First-principles data

Y$_2$RuCo (Fm-3m), (110)-oriented surface, 11.8 Å thick | r2SCAN meta-GGA (remark: doubtful: the reference from which the result counts may be unsound) | specific surface energy: 1.24 J m-2
CrPd$_{12}$Zn$_3$ (P4/mmm) | r2SCAN meta-GGA | EFG V$_{zz}$ (Cr): 0.78 ×10²¹ V/m² | EFG asymmetry parameter η at the Cr site: 0.00 | absolute value of eQV_zz/h at the chromium nucleus: 2.84 MHz | position of the highest-frequency peak in the chromium NQR spectrum: 1.42 MHz
BiInAl$_2$S$_6$ (C2/c), conduction electrons | r2SCAN + SOC | (PF/τ)_max (300 K): 7.8 ×10¹⁰ W/(m K² s) | (PF/τ)_max (600 K): 16 ×10¹⁰ W/(m K² s) | (PF/τ)_max (900 K): 18 ×10¹⁰ W/(m K² s)
Ca$_2$PtGe$_3$ (P6/mmm) | r2SCAN meta-GGA | total e–ph coupling constant: 0.29 | partial λ of the lowest three phonon branches relative to λ$_{tot}$: 15 % | T$_c$: 0.00 K | superconducting Tc from anisotropic theory: 0.00 K | renormalized Sommerfeld coefficient γ$_0$(1 + λ$_{ep}$): 4.2 mJ/(K² mol of formula units) | total density of states at E$_F$ (spin up + spin down): 0.23 per eV per atom
VCoPt$_6$ (P4/mmm) | r2SCAN meta-GGA | d(log moment)/d(log volume): 1.20 | B: 250 GPa
LaBiRuAlO6 (R3) | PBEsol+SOC | total magnetic moment per atom: 0.10 μ_B/atom
NbAu (P4/mmm) | r2SCAN meta-GGA | Debye temperature Θ$_D$ from the average sound velocity: 288.2 K
Sr$_2$IrZn$_3$Ge$_4$ (P-4m2) | r2SCAN meta-GGA | Sr 4d projected DOS at the Fermi level (states/eV per Sr atom): 0.38 | Ir 5d projected DOS at the Fermi level (states/eV per Ir atom): 1.06 | Zn 3d projected DOS at the Fermi level (states/eV per Zn atom): 0.017 | Ge 4s projected DOS at the Fermi level (states/eV per Ge atom): 0.066 | Ge 4p projected DOS at the Fermi level (states/eV per Ge atom): 0.42
Ba$_5$Ti$_2$N$_6$ (P-1) | r2SCAN meta-GGA | elastic constant C$_{24}$: -8.4 GPa | elastic constant C$_{25}$: -4.5 GPa | elastic constant C$_{26}$: -2.7 GPa | elastic constant C$_{34}$: 1.0 GPa | elastic constant C$_{35}$: 0.0 GPa | elastic constant C$_{36}$: 1.9 GPa
KCeTiO$_4$ (P4/nmm) | r2SCAN+U | absolute value of eQV_zz/h at the titanium nucleus: 6.65 MHz | position of the highest-frequency peak in the titanium NQR spectrum: 1.42 MHz
ordered CuIn$_{0.5}$Al$_{0.5}$S$_2$ (I-4) | r2SCAN meta-GGA | shear modulus of elasticity: 31.6 GPa | elastic modulus: 83.8 GPa | Poisson's ratio ν: 0.33 | crystallographic density D$_x$: 4.18 g cm⁻³ | B: 80.2 GPa | Ranganathan–Ostoja-Starzewski anisotropy index: 0.85
Ca$_2$Au$_4$AgSn$_3$ (P-4m2) | DFT (PBEsol) | calculated VBM–CBM gap: 0.00 eV